First-principles data

1. BaCaSi in P4/nmm: r2SCAN meta-GGA electron occupation of the 5p subshell per barium atom 6.0, Ba 5p-band center vs. VBM (occupied states) -13.94 eV, electron occupation of the 3p subshell per silicon atom 4.4, Si 3p-band center vs. VBM (occupied states) -0.85 eV
2. F5OV2 in P1, absolute temperature 600 K: r2SCAN+U cutoff frequency for 50% of the phonon heat transport in 100 nm grains 93 cm⁻¹, cutoff frequency for 90% of the phonon heat transport in 100 nm grains 305 cm⁻¹
3. elemental chlorine (Cl) in Cmce: rev-vdW-DF2 E − E(I-43m) -138.3 meV/atom
4. C10H9BrO5 in P-1: r2SCAN+rVV10 shifted to the HSE06 gap static refractive index n(0) 1.79, electronic dielectric constant 3.19, real part of the complex refractive index at 589 nm 1.84, birefringence in the long-wavelength limit 0.400, optical anisotropy Δn (589 nm) 0.466, Abbe coefficient 18
5. InRh2Zn in Fm-3m, constrained to the LiRh2In lattice: r2SCAN+SOC (remark: doubtful) avg. Fermi velocity vF 7.035 10⁵ m/s
6. In5Al7O18 in P-31m: a learned potential, Reuss's bound at 300 K, on a structure that the potential relaxed and DFT didn't Reuss-averaged bulk modulus BR at room temperature (ML potential) 212.6 GPa
7. Ga9Mn3Y in C2/m: HSE06 hybrid DFT electronic DOS in a window of about ±0.4 eV centered on the Fermi energy 0.307 states/eV per atom, DOS spin polarization near EF -23.25 %, largest local spin magnetic moment μ_spin 3.529 μB
8. vanadium tetraphosphide (VP4) in C2/c: r2SCAN meta-GGA mean on-site interatomic force constant (IFC) for V 209 N/m, mean on-site interatomic force constant (IFC) for P 214 N/m
9. C5H9N3O2 in P2_1/c: r2SCAN+rVV10 average volume of carbon atoms by Bader partitioning 7.1 Å³, average volume of hydrogen atoms by Bader partitioning 6.4 Å³, average volume of oxygen atoms by Bader partitioning 18.4 Å³, average volume of nitrogen atoms by Bader partitioning 10.2 Å³
10. AcBr6KSn in P4_2nm: r2SCAN+rVV10 calculated minimum direct band gap with spin-orbit coupling 3.52 eV
11. FeO8P2Te in P-1: r2SCAN+U size of the spin moment per iron atom with spin-orbit interaction included 3.33 μB
12. C16H15N3S2 in P-1: r2SCAN+rVV10 mean atoms-in-molecules (AIM) charge on C 0.08 e, mean atoms-in-molecules (AIM) charge on H 0.10 e, mean atoms-in-molecules (AIM) charge on N -1.00 e, mean atoms-in-molecules (AIM) charge on S 0.11 e
13. Mn2FeCoP2 in Pmc21, (010) surface: r2SCAN meta-GGA work function φ 3.97 eV
14. CrN2Zn in Pna2_1, absolute temperature 600 K: r2SCAN meta-GGA cutoff frequency for 50% of the phonon heat transport in 100 nm grains 85 cm⁻¹, cutoff frequency for 90% of the phonon heat transport in 100 nm grains 212 cm⁻¹
15. In2Ir2RhSnY3 in Amm2: r2SCAN meta-GGA C44 25.8 GPa, C55 55.2 GPa, C66 55.3 GPa
16. Cu2Ga2MgSc in P-3m1: r2SCAN meta-GGA electron occupation of the 4p subshell per gallium atom 2.9, band center ε_4p − EF of occupied Ga states -2.65 eV
17. alpha-pentalithium aluminate, O_i defect, defect formation energy minimized over growth conditions: r2SCAN with HSE06 band edges defect formation energy with EF halfway between the VBM and CBM 1.98 eV
18. Ag6CdAl in P4/mmm: HSE06 hybrid DFT (remark: doubtful: the cells may differ in a second way, such as a distortion that only some of them made, so their differences needn't come from the stated change; without LO-TO splitting) ω_max(Γ) 198 cm⁻¹
19. BaRb2Se4Zn2 in C2/m: HSE06 hybrid DFT calculated electronic band gap 2.46 eV
20. C2SiTi in P-4m2, uniaxial strain ∥ [100]: +2.4%, transverse dimensions constant: WC calculated Eg (direct) 0.427 eV
21. GaS3Y in Ama2, H_i defect: HSE06 hybrid DFT ε(-1/+1) − Ev 2.15 eV, Ec − ε(-1/+1) 0.70 eV
22. tungsten aluminium boride MAB phase: PBEsol + SOC Drude plasma frequency 3.2 eV, vF,rms 0.49 ×10⁶ m/s, electronic density of states N(EF) for both spin directions 0.19 per eV per atom, electron-phonon coupling strength 0.25, transport electron-phonon coupling constant 0.25, λtr-weighted median phonon energy 20 meV
23. C16H14N2O4Pb in C2/c: r2SCAN+rVV10 shifted to the HSE06 gap n(589 nm) at 17° from the a axis 1.64, index of refraction for b-polarized light (589 nm) 1.96, refractive index (589 nm, 33° from c) 2.07
24. Ni2Si2Zr in I4/mmm, constrained to the TaNi2Si2 lattice: r2SCAN meta-GGA lowest Γ-point phonon frequency excluding acoustic modes (imaginary reported as negative) 189.7 cm⁻¹